First-principles data

DFT-PBEsol gives antifluorite disodium telluride a hole eff. mass (directional harmonic avg.) of 0.617 m₀.
DFT-PBEsol gives delta′-niobium(III) nitride (-1% biaxial strain in the (0001) plane) an in-plane ρ0 × λ (⊥ c) of 25.09 10⁻¹⁶ Ω m², a ρλ along the c-axis of 17.02 10⁻¹⁶ Ω m², a strain energy of 4.915 meV per atom and an average in-plane stress (tensile positive) of -7.839 GPa.
PET-MAD-S 1.6 (machine-learned potential) gives InAlNSb [P3m1] a G_Hill of 30.73 GPa, an E_Hill of 80.61 GPa, a C11 of 103.7 GPa, a C12 of 50.88 GPa, a C13 of 48.32 GPa and a C33 of 146.3 GPa.
DFT-PBEsol gives IrLa2I [P63/mmc, No. 194] a phonon-limited electrical resistivity at 300 K in the lowest-resistivity direction of 34.85 micro-ohm cm, an electrical resistivity anisotropy ratio (max/min) of 3.97, a ρph(77 K) from Ziman's resistivity formula of 10.03 micro-ohm cm, a phonon-limited (1/ρ)(dρ/dT) at T = 300 K of 0.34 % per K, an electron mean free time in the Drude model at 300 K of 21.8 fs and a Drude plasma frequency ωp from PBEsol of 2.20 eV.
WC predicts that O3-NaRhO2 [R-3m] (-4.5% biaxial strain in the (0001) plane) has an effective mass of electrons of 0.73 m₀.
DFT-PBEsol gives magnesite (magnesium carbonate) (at 9 GPa) a relative change in volume ΔV/V0 of -6.736 %.
Experiment gives BaO (rocksalt, Fm-3m) a band gap of 4.0 eV. hybrid DFT (HSE06) predicts that baria [P4/nmm, No. 129] has a calculated bandgap of 4.82 eV.
r2SCAN+rVV10, from the optical spectrum predicts that InSc2C MAX phase has an intraband plasma energy ħω_p of 4.12 eV.